| crystal | symmetry | system | theory | wire-grid extinction ratio (ER) at λ = 365 nm [dB] | TM transmittance of the wire-grid polarizer at 365 nm [%] |
|---|---|---|---|---|---|
| anti-CdI2-type Ti2O | P-3m1 | - | Meep, on r2SCAN | 34.1 | 64 |
| IrTe3 | Pca21, orthorhombic | gap: HSE06, wavelength: 365, period: 100, width: 30, height: 150 | Meep, on r2SCAN+rVV10 | 43.2 | 62 |
| cubic BAs | F-43m | - | Meep, on r2SCAN with the gap of HSE06 | 0.3 | 96 |
| Ba2Ru7O18 | P-1, triclinic | - | Meep, on r2SCAN with the gap of HSE06 | 12.6 | 64 |
| Hf4Fe2In5 | P2/m | - | Meep, on r2SCAN | 35.2 | 65 |